Calculated properties

When YRuSi2 (#62) is calculated with r²SCAN, the Y 4d projected DOS at the Fermi level (states/eV per Y atom) is 0.41, the Ru 4d projected DOS at the Fermi level (states/eV per Ru atom) is 0.70 and the Si 3p projected DOS at the Fermi level (states/eV per Si atom) is 0.20. We ran r²SCAN on Ca12Ag6Al (#204) and found that its Ca 3d projected DOS at the Fermi level (states/eV per Ca atom) is 0.61, its Ag 4d projected DOS at the Fermi level (states/eV per Ag atom) is 0.021 and its Al 3p projected DOS at the Fermi level (states/eV per Al atom) is 1.01. We ran r²SCAN on Tm2YbS4 (Pnma) and found that its Tm 5d projected DOS at the Fermi level (states/eV per Tm atom) is 0.016, its Yb 5d projected DOS at the Fermi level (states/eV per Yb atom) is 0.014, its Yb 4f projected DOS at the Fermi level (states/eV per Yb atom) is 2.28 and its S 3p projected DOS at the Fermi level (states/eV per S atom) is 0.006. We ran r²SCAN on V2CrFe (#225) and found that its V 3d projected DOS at the Fermi level (states/eV per V atom) is 0.57, its Cr 3d projected DOS at the Fermi level (states/eV per Cr atom) is 0.30 and its Fe 3d projected DOS at the Fermi level (states/eV per Fe atom) is 0.32.